When hexagonal Cd3STe2 (P63mc) is calculated with PET-OMAD-S (machine-learned potential), the average κL at 300 K is 2.655 W/mK, the lattice thermal conductivity perpendicular to the c axis at 300 K is 2.658 W/mK, the κL,c(300 K) is 2.650 W/mK and the mean phonon thermal conductivity κph at 300 K, excluding phonon-isotope scattering is 2.689 W/mK. When orthorhombic TlAgSSe (I212121) is calculated with r²SCAN (remark: doubtful), the average κL at 300 K is 0.970 W/mK and the mean phonon thermal conductivity κph at 300 K, excluding phonon-isotope scattering is 0.972 W/mK.